AlSe (space group R-3m) was studied in vdW-DF2, where its volume equals 27.8 Å³/atom.

Within DFT-r2SCAN, MgIrCuSn (space group F-43m, #216) is found to have an interband ε2 (0.5 eV) of 41, an interband ε2 (0.75 eV) of 33, an interband ε2 (1 eV) of 11, an interband ε2 (1.25 eV) of 6.8, an interband ε2 (1.5 eV) of 4.4 and an interband ε2 (2 eV) of 7.0.

Within r²SCAN+U+rVV10, RbHgMnBr₅ (space group C2/c, #15) is found to have an energy above hull of 59 meV/atom, a density of 4.63 g/cm³ and a formation energy with spin-orbit coupling of -1.130 eV/atom.

Within DFT-r2SCAN, FeRh2Ir (space group I4/mmm) is found to have a states at the Fermi level of 0.55 per eV per atom.

Within DFT-r2SCAN, Ba₇Sc(BO₃)₆ (space group R-3, #148) is found to have an elastic constant (C15) of 1.7 GPa.

Within DFT-r2SCAN, La₅InGa₂ (space group I4/mcm, #140) is found to have a density of 6.25 g/cm³.

Al₂O₃ (space group Pna2₁, #33) was studied in DFT-r2SCAN, where its density equals 3.77 g/cm³, its energy above competing phases equals 25 meV/atom and its cohesive energy equals 6.42 eV/atom. In experiments on Al2O3 (Pna21), the density is 3.72 g/cm³ (κ). In experiments on Al2O3 (phase not stated), the cohesive energy is 6.39 eV per atom.

MoRh₂Al₃ (space group P4/mmm, #123) was studied in DFT (LDA), where its magnetic moment equals 0.00 μB/atom.

The (11-20) surface of InAl₂P₂Sb (space group P3m1, #156) (slab thickness = 6.1 Å) was studied in SevenNet-0 (machine-learned potential), where its surface energy equals 0.47 J/m2.

Within DFT-r2SCAN, CdScF₅ (space group C2/c, #15) is found to have an electrons per atom (filled shells, Cd 4d) of 9.9, a band centre from the valence band top (filled shells, Cd 4d) of -4.45 eV, an electrons per atom (filled shells, Sc 3d) of 1.0, a band centre from the valence band top (filled shells, Sc 3d) of -2.35 eV, an electrons per atom (filled shells, F 2p) of 5.7 and a band centre from the valence band top (filled shells, F 2p) of -1.57 eV.

Within DFT-HSE06, InGaF4 (space group C2/c) is found to have an electronic permittivity of 3.27, a refractive index of 1.81, a birefringence of 0.214, a reflectance below the gap of 0.083 and an electronic polarisability of 8.79 Å³ per formula unit.

Ba₂LaNbO₆ (space group I4/m, #87) (+0.8% uniaxial deformation along [100]) was studied in HSE06+BSE (remark: doubtful), where its binding energy of the lowest direct exciton equals 0.617 eV, its energy of the lowest bright exciton equals 4.272 eV and its refractive index at 589 nm with excitons equals 2.233.

Within DFT-r2SCAN, Ca₃Al₂As₄ (space group C2/c, #15) is found to have a formation energy of -1.15 eV/atom.

Hf₂NiPtCu₂Al₂ (space group P-4m2, #115) was studied in DFT-r2SCAN, where its quadrupole coupling size (Ni) equals 1.20 MHz, its highest NQR line (Ni) equals 0.599 MHz, its field gradient Vzz (Al) equals -0.15 ×10²¹ V/m², its field gradient's asymmetry (Al) equals 0.82, its quadrupole coupling size (Al) equals 0.540 MHz and its highest NQR line (Al) equals 0.147 MHz.

A N_O center in P₄ON₆ (space group Pnnm, #58) was studied in DFT-HSE06, where its transition level above valence band (0/-1) equals 1.33 eV and its transition level below conduction band (0/-1) equals 4.69 eV.

Within DFT-r2SCAN, Cu₂GaAlSe₄ (space group Pc, #7) is found to have a magnetic moment of 0.00 μB/atom.